Computed values

BiCa4SbS (No. 107), conduction electrons by r2SCAN+SOC (remark: The undoped crystal's own electrons and holes change the coefficient by 10 μV/K or more up to 10¹⁸ per cm³ at 900 K, and the second set's often at heavier doping and lower temperature too. Those values hang on the gap, and on giving electrons and holes the same relaxation time. r2SCAN usually makes a gap too narrow) → Seebeck coefficient α for a doping density of 1e+18/cm³ at 600 K -546 uV/K, Seebeck coefficient α for a doping density of 1e+19/cm³ at 600 K -354 uV/K, Seebeck coefficient α for a doping density of 1e+20/cm³ at 600 K -193 uV/K, Seebeck coefficient α for a doping density of 1e+21/cm³ at 600 K -74 uV/K
Ce2GeAt2 (P-3m1) by r2SCAN+rVV10 shifted to the HSE06 gap → theoretical absorption edge offset above Eg 0.07 eV, photon energy at which the direct absorption coefficient reaches 10 μm⁻¹ 1.25 eV, direct absorption coefficient at 589 nm 22 per μm, theoretical maximum power conversion efficiency of a 0.5 μm thick solar cell from direct absorption 20.9 %